First-principles data

Within r2SCAN + SOC, K$_{2}$Se$_{2}$ (potassium diselenide) (P$\bar{6}$2m, no. 189) (remark: The undoped crystal's own electrons and holes change the coefficient by 10 μV/K or more up to 10¹⁹ per cm³ at 900 K, and the second set's often at heavier doping and lower temperature too. Those values, of which some even have their sign reversed, hang on the gap, and on giving electrons and holes the same relaxation time. r2SCAN usually makes a gap too narrow. HSE06 gives these bands a gap of 1.54 eV) is found to have a undoped conductivity over relaxation time (600 K) of 0.0015 ×10¹⁸ per Ω m s and a undoped conductivity over relaxation time (900 K) of 0.059 ×10¹⁸ per Ω m s.

Within r2SCAN + SOC, wurtz-stannite AgCd$_{2}$GaSe$_{4}$ (Pmn2$_{1}$, no. 31) (remark: The undoped crystal's own electrons and holes change the coefficient by 10 μV/K or more up to 10¹⁸ per cm³ at 900 K, and the second set's often at heavier doping and lower temperature too. Those values hang on the gap, and on giving electrons and holes the same relaxation time. r2SCAN usually makes a gap too narrow. HSE06 gives these bands a gap of 1.46 eV) is found to have a undoped conductivity over relaxation time (a, 600 K) of 0.00031 ×10¹⁸ per Ω m s, a undoped conductivity over relaxation time (a, 900 K) of 0.014 ×10¹⁸ per Ω m s, a undoped conductivity over relaxation time (b, 600 K) of 0.00035 ×10¹⁸ per Ω m s, a undoped conductivity over relaxation time (b, 900 K) of 0.015 ×10¹⁸ per Ω m s, a undoped conductivity over relaxation time (c, 600 K) of 0.00035 ×10¹⁸ per Ω m s and a undoped conductivity over relaxation time (c, 900 K) of 0.015 ×10¹⁸ per Ω m s.

Within r2SCAN + SOC, SrGaGeH (P3m1, no. 156) (remark: The undoped crystal's own electrons and holes change the coefficient by 10 μV/K or more up to 10¹⁸ per cm³ at 900 K, and the second set's often at heavier doping and lower temperature too. Those values hang on the gap, and on giving electrons and holes the same relaxation time. r2SCAN usually makes a gap too narrow. HSE06 gives these bands a gap of 0.97 eV) is found to have a undoped conductivity over relaxation time (600 K) of 0.0037 ×10¹⁸ per Ω m s and a undoped conductivity over relaxation time (900 K) of 0.094 ×10¹⁸ per Ω m s.

Within HSE06 + SOC, BTe (R-3m) is found to have a undoped conductivity over relaxation time (a, 900 K) of 0.00012 ×10¹⁸ per Ω m s and a undoped conductivity over relaxation time (c, 900 K) of 4.1e-05 ×10¹⁸ per Ω m s.

Cd2Sn2As3P (C2) was studied in r2SCAN + SOC (remark: The undoped crystal's own electrons and holes change the coefficient by 10 μV/K or more up to 10¹⁸ per cm³ at 300 K, up to 10¹⁹ at 600 K and up to 10¹⁹ at 900 K, and the second set's often at heavier doping and lower temperature too. Those values, of which some even have their sign reversed, hang on the gap, and on giving electrons and holes the same relaxation time. r2SCAN usually makes a gap too narrow. HSE06 gives these bands a gap of 0.50 eV), where its undoped conductivity over relaxation time (third, 300 K) equals 0.032 ×10¹⁸ per Ω m s, its undoped conductivity over relaxation time (third, 600 K) equals 0.37 ×10¹⁸ per Ω m s and its undoped conductivity over relaxation time (third, 900 K) equals 1.0 ×10¹⁸ per Ω m s.

Na$_{2}$AgSb (Cmcm, no. 63) was studied in HSE06 + SOC, where its undoped conductivity over relaxation time (600 K) equals 0.00030 ×10¹⁸ per Ω m s and its undoped conductivity over relaxation time (900 K) equals 0.017 ×10¹⁸ per Ω m s.

Ag2HgSnTe2S2 (Fmm2) was studied in r2SCAN + SOC (remark: The undoped crystal's own electrons and holes change the coefficient by 10 μV/K or more up to 10¹⁹ per cm³ at 300 K, up to 10²⁰ at 600 K and up to 10²⁰ at 900 K, and the second set's often at heavier doping and lower temperature too. Those values, of which some even have their sign reversed, hang on the overlap, and on giving electrons and holes the same relaxation time. r2SCAN can close a real gap. HSE06 gives these bands a gap of 0.29 eV), where its undoped conductivity over relaxation time (c, 300 K) equals 0.70 ×10¹⁸ per Ω m s, its undoped conductivity over relaxation time (c, 600 K) equals 2.1 ×10¹⁸ per Ω m s and its undoped conductivity over relaxation time (c, 900 K) equals 4.1 ×10¹⁸ per Ω m s.

CaP$_{2}$ (P2$_{1}$/c, no. 14) was studied in HSE06 + SOC, where its undoped conductivity over relaxation time (best conducting, 900 K) equals 0.00090 ×10¹⁸ per Ω m s, its undoped conductivity over relaxation time (second, 900 K) equals 0.00046 ×10¹⁸ per Ω m s and its undoped conductivity over relaxation time (third, 900 K) equals 0.00038 ×10¹⁸ per Ω m s.

Within r2SCAN + SOC, Ag2HgGeTeSe3 (Cm) (remark: The undoped crystal's own electrons and holes change the coefficient by 10 μV/K or more up to 10¹⁹ per cm³ at 300 K, up to 10²⁰ at 600 K and up to 10²⁰ at 900 K, and the second set's often at heavier doping and lower temperature too. Those values, of which some even have their sign reversed, hang on the gap, and on giving electrons and holes the same relaxation time. r2SCAN usually makes a gap too narrow. HSE06 gives these bands a gap of 0.35 eV) is found to have a undoped conductivity over relaxation time (third, 300 K) of 0.33 ×10¹⁸ per Ω m s, a undoped conductivity over relaxation time (third, 600 K) of 1.2 ×10¹⁸ per Ω m s and a undoped conductivity over relaxation time (third, 900 K) of 2.4 ×10¹⁸ per Ω m s.

Pt$_{5}$TlAs (P4/mmm, no. 123) was studied in HSE06 + SOC, where its undoped conductivity over relaxation time (a, 300 K) equals 150 ×10¹⁸ per Ω m s, its undoped conductivity over relaxation time (a, 600 K) equals 150 ×10¹⁸ per Ω m s, its undoped conductivity over relaxation time (a, 900 K) equals 160 ×10¹⁸ per Ω m s, its undoped conductivity over relaxation time (c, 300 K) equals 250 ×10¹⁸ per Ω m s, its undoped conductivity over relaxation time (c, 600 K) equals 250 ×10¹⁸ per Ω m s and its undoped conductivity over relaxation time (c, 900 K) equals 250 ×10¹⁸ per Ω m s.

Ag3AsO4 (C2/c) was studied in r2SCAN + SOC (remark: The undoped crystal's own electrons and holes change the coefficient by 10 μV/K or more up to 10¹⁹ per cm³ at 600 K and up to 10²⁰ at 900 K, and the second set's often at heavier doping and lower temperature too. Those values, of which some even have their sign reversed, hang on the gap, and on giving electrons and holes the same relaxation time. r2SCAN usually makes a gap too narrow. HSE06 gives these bands a gap of 1.28 eV), where its undoped conductivity over relaxation time (best conducting, 300 K) equals 0.0039 ×10¹⁸ per Ω m s, its undoped conductivity over relaxation time (best conducting, 600 K) equals 0.36 ×10¹⁸ per Ω m s, its undoped conductivity over relaxation time (best conducting, 900 K) equals 2.0 ×10¹⁸ per Ω m s, its undoped conductivity over relaxation time (second, 300 K) equals 0.0022 ×10¹⁸ per Ω m s, its undoped conductivity over relaxation time (second, 600 K) equals 0.21 ×10¹⁸ per Ω m s and its undoped conductivity over relaxation time (second, 900 K) equals 1.2 ×10¹⁸ per Ω m s.

Bi$_{2}$Cu$_{2}$O$_{2}$TeS (P4mm, no. 99) was studied in HSE06 + SOC, where its undoped conductivity over relaxation time (300 K) equals 0.018 ×10¹⁸ per Ω m s, its undoped conductivity over relaxation time (600 K) equals 0.67 ×10¹⁸ per Ω m s and its undoped conductivity over relaxation time (900 K) equals 2.7 ×10¹⁸ per Ω m s.

GaAlSbAs (R3m) was studied in r2SCAN + SOC (remark: The undoped crystal's own electrons and holes change the coefficient by 10 μV/K or more up to 10¹⁹ per cm³ at 300 K, up to 10¹⁹ at 600 K and up to 10²⁰ at 900 K, and the second set's often at heavier doping and lower temperature too. Those values, of which some even have their sign reversed, hang on the gap, and on giving electrons and holes the same relaxation time. r2SCAN usually makes a gap too narrow. HSE06 gives these bands a gap of 0.04 eV), where its undoped conductivity over relaxation time (300 K) equals 0.82 ×10¹⁸ per Ω m s, its undoped conductivity over relaxation time (600 K) equals 2.3 ×10¹⁸ per Ω m s and its undoped conductivity over relaxation time (900 K) equals 4.1 ×10¹⁸ per Ω m s.

Within r2SCAN + SOC, chalcopyrite CuAlSe2 (I-42d) is found to have a undoped conductivity over relaxation time (a, 900 K) of 0.00065 ×10¹⁸ per Ω m s and a undoped conductivity over relaxation time (c, 900 K) of 0.00070 ×10¹⁸ per Ω m s.

Within HSE06 + SOC, Cd$_{2}$OS (Cmc2$_{1}$, no. 36) is found to have a undoped conductivity over relaxation time (a, 600 K) of 0.00032 ×10¹⁸ per Ω m s, a undoped conductivity over relaxation time (a, 900 K) of 0.018 ×10¹⁸ per Ω m s, a undoped conductivity over relaxation time (b, 600 K) of 0.00022 ×10¹⁸ per Ω m s, a undoped conductivity over relaxation time (b, 900 K) of 0.012 ×10¹⁸ per Ω m s, a undoped conductivity over relaxation time (c, 600 K) of 0.00021 ×10¹⁸ per Ω m s and a undoped conductivity over relaxation time (c, 900 K) of 0.012 ×10¹⁸ per Ω m s.

Within r2SCAN + SOC, Y$_{4}$N$_{2}$Te$_{2}$S (C2/m, no. 12) (remark: The undoped crystal's own electrons and holes change the coefficient by 10 μV/K or more up to 10¹⁸ per cm³ at 900 K, and the second set's often at heavier doping and lower temperature too. Those values hang on the gap, and on giving electrons and holes the same relaxation time. r2SCAN usually makes a gap too narrow. HSE06 gives these bands a gap of 1.51 eV) is found to have a undoped conductivity over relaxation time (600 K) of 0.00017 ×10¹⁸ per Ω m s and a undoped conductivity over relaxation time (900 K) of 0.010 ×10¹⁸ per Ω m s.

BeCdSn2As4 (I-42m) was studied in r2SCAN + SOC (remark: The undoped crystal's own electrons and holes change the coefficient by 10 μV/K or more up to 10¹⁹ per cm³ at 600 K and up to 10²⁰ at 900 K, and the second set's often at heavier doping and lower temperature too. Those values, of which some even have their sign reversed, hang on the gap, and on giving electrons and holes the same relaxation time. r2SCAN usually makes a gap too narrow. HSE06 gives these bands a gap of 0.60 eV), where its undoped conductivity over relaxation time (300 K) equals 0.0094 ×10¹⁸ per Ω m s, its undoped conductivity over relaxation time (600 K) equals 0.36 ×10¹⁸ per Ω m s and its undoped conductivity over relaxation time (900 K) equals 1.6 ×10¹⁸ per Ω m s.

CuGaTeSe (Cc, no. 9) was studied in r2SCAN + SOC (remark: The undoped crystal's own electrons and holes change the coefficient by 10 μV/K or more up to 10¹⁹ per cm³ at 900 K, and the second set's often at heavier doping and lower temperature too. Those values hang on the gap, and on giving electrons and holes the same relaxation time. r2SCAN usually makes a gap too narrow. HSE06 gives these bands a gap of 1.26 eV), where its undoped conductivity over relaxation time (third, 300 K) equals 6e-06 ×10¹⁸ per Ω m s, its undoped conductivity over relaxation time (third, 600 K) equals 0.0071 ×10¹⁸ per Ω m s and its undoped conductivity over relaxation time (third, 900 K) equals 0.094 ×10¹⁸ per Ω m s.

Within r2SCAN + SOC, BaAg$_{2}$O$_{4}$ (I4$_{1}$/a, no. 88) (remark: The undoped crystal's own electrons and holes change the coefficient by 10 μV/K or more up to 10¹⁹ per cm³ at 900 K, and the second set's often at heavier doping and lower temperature too. Those values hang on the gap, and on giving electrons and holes the same relaxation time. r2SCAN usually makes a gap too narrow; The holes are so heavy that they may hop rather than move in bands, which the calculation assumes) is found to have a undoped conductivity over relaxation time (600 K) of 5e-05 ×10¹⁸ per Ω m s and a undoped conductivity over relaxation time (900 K) of 0.0047 ×10¹⁸ per Ω m s.

Within HSE06 + SOC, SbTe (P$\bar{3}$m1, no. 164) is found to have a undoped conductivity over relaxation time (a, 300 K) of 5.4 ×10¹⁸ per Ω m s, a undoped conductivity over relaxation time (a, 600 K) of 7.4 ×10¹⁸ per Ω m s and a undoped conductivity over relaxation time (a, 900 K) of 10 ×10¹⁸ per Ω m s.

Within r2SCAN + SOC, PtSnO$_{4}$ (I4$_{1}$md, no. 109) (remark: The undoped crystal's own electrons and holes change the coefficient by 10 μV/K or more up to 10¹⁸ per cm³ at 900 K, and the second set's often at heavier doping and lower temperature too. Those values hang on the gap, and on giving electrons and holes the same relaxation time. r2SCAN usually makes a gap too narrow. HSE06 gives these bands a gap of 2.63 eV) is found to have a undoped conductivity over relaxation time (a, 900 K) of 0.0064 ×10¹⁸ per Ω m s and a undoped conductivity over relaxation time (c, 900 K) of 0.0037 ×10¹⁸ per Ω m s.

TiNb$_{3}$O$_{6}$ (R$\bar{3}$, no. 148) was studied in HSE06 + SOC, where its undoped conductivity over relaxation time (a, 900 K) equals 0.0035 ×10¹⁸ per Ω m s and its undoped conductivity over relaxation time (c, 900 K) equals 0.0012 ×10¹⁸ per Ω m s.

Sr$_{3}$AlAs$_{3}$ (Cmce, no. 64) was studied in HSE06 + SOC, where its undoped conductivity over relaxation time (900 K) equals 0.00043 ×10¹⁸ per Ω m s.

AlB2-type hafnium diboride (P6/mmm, no. 191) was studied in HSE06 + SOC, where its undoped conductivity over relaxation time (300 K) equals 500 ×10¹⁸ per Ω m s, its undoped conductivity over relaxation time (600 K) equals 490 ×10¹⁸ per Ω m s and its undoped conductivity over relaxation time (900 K) equals 490 ×10¹⁸ per Ω m s.